Simulation summary

We ran PET-OMat-S (machine-learned potential) on cubic barium disilicide (ε_biax = +2.4% in the (001) plane, all other strains zero) and found that its E(ε) − E(0) is 9.763 meV atom⁻¹ and its ⟨σ∥⟩ (tension positive) is 2.355 GPa.

We ran DFT-r2SCAN on SrAu2Zn9 (I4_1/amd, No. 141) and found that its C11 is 136 GPa, its C12 is 71.2 GPa, its C13 is 51.7 GPa, its C33 is 188 GPa, its C44 is 42.8 GPa and its C66 is 29.2 GPa.

When NaCaSiO3(OH) (P21) is calculated with DFT-r2SCAN, the C46 is 5.8 GPa.

We ran DFT-r2SCAN on Mg3Rh4Si (R-3m, No. 166) and found that its Re εr at 633 nm wavelength is -3.8 and its imaginary part of the dielectric function at 633 nm is 16.

We ran r2SCAN and r2SCAN+rVV10 on Sn3GeS4 (Pm, No. 6) and found that its high-frequency dielectric constant is 12.2, its ionic dielectric constant is 14.2, its index of refraction is 3.49, its linear birefringence is 0.259, its reflectance in the transparent region below the gap is 0.308 and its electronic part of the polarisability (αel) is 35.6 Å³ per formula unit.

When Ti2Bi3Sb (Fmm2) is calculated with DFT-r2SCAN, the plasma frequency is 2.17 eV, the RMS Fermi velocity is 3.92 ×10⁵ m/s, the ρλ is 43.7 ×10⁻¹⁶ Ω m², the minimum plasma energy ħω_p is 2.02 eV, the largest principal value of ωp is 2.39 eV and the resistivity × MFP along the best axis is 37.2 ×10⁻¹⁶ Ω m².

We ran DFT-r2SCAN on NbW5 (Cmmm, No. 65) and found that its DOS at the Fermi level (SOC included) is 0.37 per eV per atom and its cohesive energy with SOC is 7.44 eV atom⁻¹.

We ran DFT-r2SCAN on Sc6ZnAs2 (P-62m, No. 189) and found that its T_MFA is 1110 K, its asymptotic Curie temperature is 1090 K and its spin wave (SW) bandwidth WSW is 1040 meV.

We ran DFT-HSE06 on MgV2Se3 (P6_3/mcm, No. 193) and found that its computed electronic band gap is 3.00 eV.

We ran r2SCAN+rVV10 on La3SbN (P6_3/mmc, No. 194) and found that its average Bader charge of La is 1.21 e, its average Bader charge of Sb is -1.89 e and its average Bader charge of N is -1.75 e.

When Ru2Cu3 (I4/mmm) is calculated with DFT-PBEsol (remark: without LO-TO splitting), the highest phonon wavenumber at q = 0 (without LO–TO splitting) is 249 cm^-1.

We ran DFT-r2SCAN on NiRu5Ga6 (Immm, No. 71) and found that its DOS(EF) is 0.49 per eV per atom.

We ran DFT-r2SCAN on TaNbB2 (Amm2, No. 38) and found that its C11 is 568 GPa, its C12 is 180 GPa, its C13 is 133 GPa, its C22 is 520 GPa, its C23 is 149 GPa and its C33 is 568 GPa.

We ran r2SCAN+U on Li4GeV2SiO10 (P-4m2) and found that its me* in the ab plane is 5.6 m_0 and its electron effective mass along c is 5.1 m_0.

When CsCuZrSe3 (Cmcm) is calculated with DD-r2SCANH with spin-orbit coupling, the DD-r²SCANH Eg(min. direct) − Eg(fundamental) is 0.00 eV.

When Cs2SrCd2Te4 (C2/m, No. 12) is calculated with r2SCAN+rVV10, the frequency of the highest phonon mode is 175 cm^-1, the frequency of the uppermost LO branch as q → 0 is 175 cm^-1, the mean vibrational frequency is 83 cm^-1, the Debye temperature from the mean phonon frequency is 160 K, the max. phononic bandgap width is 0 cm^-1 and the zero-point vibrational energy (ZPVE) is 15.5 meV atom⁻¹.

We ran r2SCAN+U on In2MoSbO8 (Cmmm, No. 65) (temperature: 300 K) and found that its lattice thermal conductivity along the a axis is 25 W m⁻¹ K⁻¹, its lattice thermal conductivity along the b axis is 15 W m⁻¹ K⁻¹ and its lattice thermal conductivity along the c axis is 32 W m⁻¹ K⁻¹.

We ran DFT-r2SCAN on Fr2VTeSe2 (C2/m, No. 12) and found that its asymptotic Curie temperature is -281 K.

When SrIrPdGa2 (P4/nmm, No. 129) is calculated with DFT-r2SCAN, the n(Ga 4p) per atom summed over filled states is 2.2 and the occupied Ga 4p band center relative to the Fermi level is -2.97 eV.

When glassy tantalum hafnium oxide (Hf/(Ta+Hf) = 0.26) is calculated with r2SCAN+rVV10 (remark: a learned potential made the glass; this method failed its lab check; its conductivities tend to be low), the thermal conductivity at 100 K from Allen-Feldman theory is 0.369 W m⁻¹ K⁻¹, the thermal conductivity at 150 K from Allen-Feldman theory is 0.498 W m⁻¹ K⁻¹, the thermal conductivity at 200 K from Allen-Feldman theory is 0.593 W m⁻¹ K⁻¹, the thermal conductivity at 250 K from Allen-Feldman theory is 0.665 W m⁻¹ K⁻¹, the thermal conductivity at 400 K from Allen-Feldman theory is 0.788 W m⁻¹ K⁻¹ and the thermal conductivity at 500 K from Allen-Feldman theory is 0.829 W m⁻¹ K⁻¹.

When Fdd2 Sr3P4 (010) covered by Pm-3m ScRh3 (110) is calculated with r2SCAN+rVV10, the shortest film–substrate distance is 2.19 Å and the interface dipole Δ is 1.65 eV.

We ran DFT-PBEsol on HfSeH2 (Pmn2_1, No. 31) (remark: without LO-TO splitting) and found that its highest phonon wavenumber at q = 0 (without LO–TO splitting) is 1409 cm^-1.

We ran DFT-r2SCAN on VCoP (P21/m) and found that its enthalpy of formation is -0.82 eV atom⁻¹.

We ran r2SCAN+rVV10 on C9H9NO3S (P-1) and found that its CBM effective mass is 5.70 m_0.